Computed values

[a calculation of effective masses (r²SCAN on HSE06's structure, without spin-orbit coupling)] tetragonal strontium gallium tantalate (space group I4/m): ⟨m_h*⟩ = 1.86 m0, electron density-of-states effective mass = 3.24 m0, m*_e along the lightest axis = 1.09 m0, largest principal value of the conduction-band effective mass tensor = 2.03 m0, vertical energy gap from the conduction band edge to the next band up = 0.00 eV, hole density-of-states effective mass = 6.54 m0
[r²SCAN+rVV10] monoclinic Rb2SnS2 (space group Pm): net magnetic moment μ = 0.00 μ_B/atom
[MS2] trigonal vanadium diselenide (space group P-3m1) (remark: doubtful): largest local magnetic moment (spin contribution) = 1.066 μ_B
[r2SCAN] V2GaAl5 (space group P4/mmm): net magnetic moment μ = 0.00 μ_B/atom